First-principles data

Li5IrO6 (C2/m) by r²SCAN -> absolute local spin moment on Ir including SOC 0.71 μ_B, total spin magnetic moment with spin-orbit coupling 1.84 μB per formula unit
C4H9NO4Se (Pc), at p = 3 GPa by rVV10 (remark: doubtful: the cell isn't fully relaxed) -> electron effective mass m* 2.02 m_e